Crystal	Space group	System	Theory	Surface ionization energy [eV]
Ba₃Ta₂O₈	R3̄m	(011̄2) face, O-terminated, with Ba beneath, from the bulk band edges	hybrid DFT (HSE06)	6.51